Calculated properties

Crystal, Symmetry, Functional, Result
titanium manganese aluminum hydride (Ti₃Mn₄AlH), Pmmm, PBEsol, conventional cell volume (9 atoms) 104.5 Å³
SrGeV₂O₈, P3̄, PBEsol, unit-cell volume 164.7 Å³; number of formula units Z 1; volume per atom 13.72 Å³
SiNCl, Pca2₁, r2SCAN+D4, volume of the unit cell 209.8 Å³; number of atoms in the cell 12
intermetallic LaY₄, I4/m, r2SCAN+SOC, unit-cell volume (10 atoms) 341.3 Å³